Computed values

* brownmillerite-type Co₂La₂O₅: a study of an altermagnet's splitting in HSE06 (with r2SCAN+U's k-mesh correction) (remark: from a coarse k-mesh) mean AM spin splitting at the HSE06 level 0.012 eV
* Fe₂MnO₉Sm₃ [P1, No. 1]: a test of r2SCAN's magnetic order (no splitting calculated) mean AM spin splitting at the HSE06 level 0.000 eV
* As₄Mn₂Rb₃Ta [Cm, No. 8]: a study of an altermagnet's splitting in HSE06 (with r2SCAN+rVV10's k-mesh correction) mean AM spin splitting at the HSE06 level 0.383 eV
* K2TcI6 [P21/c]: a study of an altermagnet's splitting in HSE06 (with r2SCAN+rVV10's k-mesh correction) mean AM spin splitting at the HSE06 level 0.011 eV
* Cu₃F₁₂FeK₃ [R-3, No. 148]: a test of r2SCAN's magnetic order (no splitting calculated) mean AM spin splitting at the HSE06 level 0.000 eV
* CuFe2O2F4 [P42/mnm]: a study of an altermagnet's splitting in HSE06 (with r2SCAN's k-mesh correction) (remark: from a coarse k-mesh) mean AM spin splitting at the HSE06 level 0.085 eV
* nickel orthosilicate [Fd-3m, No. 227]: a test of r2SCAN+U's magnetic order (no splitting calculated) mean AM spin splitting at the HSE06 level 0.000 eV
* F₃RbV [Fd-3m, No. 227]: a test of r2SCAN+U's magnetic order (no splitting calculated) mean AM spin splitting at the HSE06 level 0.000 eV